crystal, symmetry, theory, remark, ΔEf [eV/atom]
rhombohedral Ba2AmTeO6, R-3, DFT-r2SCAN, -, -2.50
tetragonal Hf-Zr-Ru compound HfZr2Ru3, P4/mmm, DFT-r2SCAN, -, -0.77
monoclinic Au2Te2S, C2/m, N12, -, 0.08
CaLaCrVO6, Pc, r2SCAN+rVV10, -, -3.16
orthorhombic Hf-Sc-Rh-In compound Hf3Sc3Rh4In6, Amm2, vdW-DF-C09, doubtful: it includes the strain energy of another functional's geometry, -0.64
hexagonal holmium manganese oxide (HoMnO3), P6_3cm, MS2, -, -2.86
cubic Fr2B12H12, Fm-3, DFT-r2SCAN, -, -0.41
tetragonal barium strontium magnesium oxide (Ba2SrMgO), P4/mmm, DFT-HSE06, -, -1.02
orthorhombic Ge3S2Se, Cmcm, DFT-PBEsol, -, -0.26
tetragonal silver titanium telluride (Ag4TiTe4), I-42m, DFT-PBEsol, -, -0.23
orthorhombic Ba-Sr-Cu compound Ba2SrCu, Cmcm, r2SCAN+rVV10, -, 0.05
rhombohedral PaHS2, R3m, r2SCAN+rVV10, -, -1.44
cubic Cu-Zn compound CuZn7, Fm-3m, DFT-r2SCAN, -, 0.01
triclinic C20H15Br2NO, P-1, r2SCAN+rVV10, -, -0.01
Cu2BeGeS4, I-4, DFT-r2SCAN, -, -0.62
orthorhombic Y-Mn-Ga compound YMnGa, Pnma, DFT-r2SCAN, -, -0.51